* SiZrO$_{4}$ (P$\bar{4}$m2): PBE unit cell volume (6 atoms) 63.06 Å³
* AgAl$_{5}$ (Pmmm): HSE06 conventional cell volume 99.56 Å³, number of formula units Z 1
* orthorhombic Ti3ZnB4 (#47): r²SCAN unit cell volume (8 atoms) 80.96 Å³, volume per atom 10.12 Å³
* BiSb$_{3}$Te$_{3}$ (R$\bar{3}$m): r2SCAN+D4 unit-cell volume (hexagonal axes) 1395 Å³, number of atoms in the cell 42
* fluorite-type cobalt disilicide: SevenNet-0 (machine-learned potential) unit-cell volume (Z = 4) 154.2 Å³
* Tl$_{2}$SrTe$_{2}$ (P$\bar{3}$m1): optB86b-vdW unit-cell volume (5 atoms) 188.4 Å³
* HfZrN2 (Pmma): PET-OMAD-S (machine-learned potential) unit cell volume 92.24 Å³, number of formula units Z 2
* Al2B2N3As (P3m1): rev-vdW-DF2 volume of the conventional unit cell (8 atoms) 83.73 Å³, volume per atom 10.47 Å³